{"compound": "Be3Fr4O5", "space_group": "C2/c", "method": "DFT-r2SCAN", "cell volume (48 atoms) [Å³]": 953.8}
{"compound": "Ca2SnZn6", "space_group": "P-3m1", "method": "DFT-r2SCAN", "unit cell volume [Å³]": 174.5, "number of atoms in the cell": 9}